r2SCAN+U gives triclinic Ba2Fe(BO3)2 (space group P-1, no. 2) a highest phonon frequency of 1334 cm-1, a highest longitudinal phonon frequency at gamma of 1333 cm-1, a mean phonon frequency of 440 cm-1, a Debye temperature of the mean phonon frequency of 845 K, a widest phonon gap of 231 cm-1 and a zero point energy of 81.9 meV/atom.
r²SCAN gives the (211) surface of Cu13Al2SnS16 (space group I-42m) a surface energy of 0.6 J/m².